DFT results

When a random alloy of ZrxGe1−xO2 (x = 0.925) (P21/c, monoclinic) is calculated with r2SCAN, the V/N is 11.7 A^3/atom.
When InTiN2 (P3, trigonal) is calculated with r2SCAN, the V/N is 12.9 A^3/atom.
We ran r2SCAN on LaMg5Cu2 (Immm, orthorhombic) and found that its V/N is 21.8 A^3/atom.
We ran r2SCAN on Li3CeSb2 (P-3m1, trigonal) and found that its V/N is 22.8 A^3/atom.